{"compound": "Cu5Si", "space_group": "C2/m", "method": "vdW-DF2", "cell volume [Å³]": 159.2, "number of atoms in the cell": 12}